[mBEEF] HfMnIr2Co2Ga2 (P-4m2): calculated band gap = 0.00 eV